DFT-r2SCAN run on Zn2Ba2O2TeSe (P3m1) finished: electron density of states mass = 0.32 m_e, effective density of conduction states at 300 K = 4.6e+18 per cm³, distance to the next conduction band = 1.32 eV, hole mass = 0.73 m_e, hole density of states mass = 2.1 m_e, effective density of valence states at 300 K = 7.8e+19 per cm³
DFT-r2SCAN run on Ca2(AsO4)Cl (Pbcm), at 300 K finished: frequency below which heat is carried in 100 nm grains (50%) = 80 cm-1, frequency below which heat is carried in 100 nm grains (90%) = 264 cm-1
r2SCAN+rVV10 run on C10H16N2O8 (P-1) (remark: without LO-TO splitting) finished: top optical phonon = 3284 cm-1
DFT-r2SCAN run on AuCo35Y12B24 (Cmmm) (remark: the magnetic order is undecided) finished: largest atomic moment = 0.77 μB, magnetisation = 0.02 T, size of the spin polarisation at Fermi level = 5 %
r2SCAN+rVV10 run on C6Te2F12 (P2_1/c) finished: energy above hull = 325 meV/atom, cohesive energy = 4.42 eV/atom, density = 3.37 g/cm³, formation energy with spin-orbit coupling = -1.320 eV/atom
r2SCAN+U run on Mn4CsO8 (C2/m) finished: mean electron mass = 2.40 m_e
DFT-r2SCAN run on Pd2ErGe (Pnma) finished: permittivity at 633 nm (ε1) = 3.7, permittivity at 633 nm (ε2) = 24
AM05 run on hcp Gd finished: elastic constant C33 = 74.3 GPa, elastic constant C44 = 20.8 GPa, elastic constant C66 = 24.2 GPa; vs experiment: C33 71.9 GPa (α, hcp, single crystal, 298 K, adiabatic), C44 20.8 GPa (hexagonal, single crystal, 298 K)
DFT-r2SCAN run on Ga5P3Se3 (Pmm2) (remark: without LO-TO splitting) finished: top optical phonon = 387 cm-1
r2SCAN + SOC run on Ti3Bi4O12 (I4/mmm), electrons in the conduction band finished: highest power factor over relaxation time (300 K) = 4.5 ×10¹⁰ W/(m K² s), highest power factor over relaxation time (600 K) = 16 ×10¹⁰ W/(m K² s), highest power factor over relaxation time (900 K) = 29 ×10¹⁰ W/(m K² s)
DFT-r2SCAN run on SnMn2N3 (Cmc2_1) finished: shear modulus = 42 GPa, Young's modulus = 115 GPa
DFT-r2SCAN run on CoScGe3 (Cmmm) finished: states at the Fermi level per eV per atom of its element (Sc 3d) = 0.74, states at the Fermi level per eV per atom of its element (Co 3d) = 0.91, states at the Fermi level per eV per atom of its element (Ge 4s) = 0.027, states at the Fermi level per eV per atom of its element (Ge 4p) = 0.23
DFT-r2SCAN run on PdCo4Hf (F-43m) finished: states at the Fermi level per eV per atom of its element (Hf 5d) = 0.70, states at the Fermi level per eV per atom of its element (Co 3d) = 1.17, states at the Fermi level per eV per atom of its element (Pd 4d) = 0.49
DFT-r2SCAN run on GaPtTi (P6_3/mmc) finished: elastic constant (C11) = 321 GPa, elastic constant (C12) = 164 GPa, elastic constant (C13) = 108 GPa, elastic constant (C33) = 198 GPa, elastic constant (C44) = 40.6 GPa
r2SCAN+rVV10 run on PbCa2Te3 (Immm) finished: energy of formation = -1.43 eV/atom
DFT-r2SCAN run on PtPr (Pnma) finished: shear modulus = 30.5 GPa, Young's modulus = 82.9 GPa, Poisson ratio = 0.36, density = 11.3 g/cm³, hydrostatic bulk modulus = 97.3 GPa, universal anisotropy index = 0.31
DFT-PBEsol run on Ni2PtRu6 (P-3m1), external pressure of 3 GPa finished: volume = 12.9 Å³/atom
DFT-r2SCAN run on Ti3Ba2Se8(110) (C2/m), d_slab = 6.6 Å finished: surface energy = 0.28 J/m2
r2SCAN with HSE06 band edges run on Mg2ZnSe2S (Cmc21), Al on Zn's site, in the growth that favours it most (remark: further charges may be stable) finished: formation energy with Fermi level at valence band top (charge +1) = -2.26 eV, formation energy with Fermi level at valence band top (charge -1) = 4.95 eV
DFT-r2SCAN run on La2Ni6B (R-3m) finished: plasma frequency = 2.89 eV, rms Fermi velocity = 3.90 ×10⁵ m/s, resistivity times mean free path = 25.5 ×10⁻¹⁶ Ω m², lowest plasma frequency = 2.76 eV, highest plasma frequency = 2.96 eV, resistivity times mean free path along best axis = 23.9 ×10⁻¹⁶ Ω m²
r2SCAN+rVV10 run on LaHICl (P6_3mc) (remark: without LO-TO splitting) finished: top optical phonon = 983 cm-1
r2SCAN+U run on Ba2FeB2O6 (P-1) finished: net moment = 0.00 μB/atom
DFT-r2SCAN run on NbW4 (R-3m) finished: shear modulus = 133 GPa, Young's modulus = 347 GPa
r2SCAN+rVV10 run on Sn2InTe4 (I-42d) finished: elastic constant (C11) = 67.6 GPa, elastic constant (C12) = 9.5 GPa, elastic constant (C13) = 16.7 GPa, elastic constant (C33) = 43.0 GPa, elastic constant (C44) = 13.0 GPa, elastic constant (C66) = 19.8 GPa